| formula | space group | theory | remark | result |
|---|---|---|---|---|
| orthorhombic NiBa$_{2}$Ge$_{3}$ | Fddd, no. 70 | PBE | - | volume of the conventional unit cell 2555 Å³; number of atoms in the cell 96 |
| karrooite (Ti$_{2}$MgO$_{5}$) | - | MACE-MPA-0 (a learned potential that was trained on PBE), at its own relaxed structure and not DFT's | - | volume of the unit cell 374.7 Å³; number of formula units Z 4 |
| SbTeI | C2/m | MS2 | - | unit cell volume (Z = 4) 436.1 Å³; volume per atom 36.34 Å³ |
| tetragonal CrMo$_{2}$W | P4/mmm, no. 123 | r2SCAN | - | cell volume (4 atoms) 58.89 Å³ |
| monoclinic RhBa$_{2}$F$_{8}$ | C2/m, no. 12 | r2SCAN | - | unit cell volume (Z = 2) 394.0 Å³ |
| trigonal MoW$_{2}$S$_{5}$Te | P3m1, no. 156 | GFN1-xTB (tight binding) | doubtful: it relaxed to a cell whose proportions differ from the given one's by over 8% | unit cell volume 156.8 Å³; number of atoms in the cell 9; volume per atom 17.42 Å³ |
| NiAs-type TiS | - | MACE-MPA-0 (machine-learned potential) | - | conventional cell volume (4 atoms) 59.36 Å³ |
| hexagonal ordered LiMg$_{0.5}$Cd$_{0.5}$ | P6$_{3}$/mmc, no. 194 | r2SCAN | - | volume of the unit cell 170.3 Å³; number of atoms in the cell 8 |